Computed values

GaMgPt2 (space group No. 123) was studied in PBEsol, where its near-Fermi-level density of states (DOS, window half-width ≈ 0.2 eV) equals 0.272 states/eV per atom, its G_VRH equals 58.85 GPa, its Hill-averaged Young's modulus equals 157.3 GPa, its second-order elastic constant C11 equals 238.6 GPa, its second-order elastic constant C12 equals 92.74 GPa and its second-order elastic constant C13 equals 143.1 GPa.
Within r²SCAN+rVV10, VRbOBr4 (space group No. 5) is found to have a formation energy relative to the convex hull of 24 meV per atom, an atomization energy per atom of 3.59 eV per atom and a crystal density of 4.07 g/cm³.
Ta2CrF12 (space group No. 2) was studied in r²SCAN+U+rVV10, where its mean Cr Bader volume equals 10.4 Å^3, its mean Ta Bader volume equals 8.8 Å^3 and its mean F Bader volume equals 14.6 Å^3.
Ni2Sc5Sb (space group No. 140) was studied in r2SCAN, where its plasma frequency equals 1.81 eV, its Fermi velocity vF (rms) equals 1.85 ×10⁵ m/s, its figure of merit ρ0λ equals 30.1 ×10⁻¹⁶ Ω m², its min. plasma freq. equals 1.63 eV, its plasma frequency along the direction where it is highest equals 2.13 eV and its product of resistivity and electron mean free path along the most favourable axis equals 23.9 ×10⁻¹⁶ Ω m².